DFT results

## monoclinic Sr2Ni5Sn4 (C2/m)
DFT-r2SCAN results
convex hull distance ΔE_hull: 48 meV per atom
crystal binding energy relative to isolated atoms: 3.97 eV/atom
density of states at the Fermi energy: 0.46 per eV per atom
unrenormalised electronic heat capacity coefficient: 12.0 mJ/(mol K²)
density ρ: 6.88 g cm⁻³
heat of formation with spin-orbit effects included: -0.339 eV/atom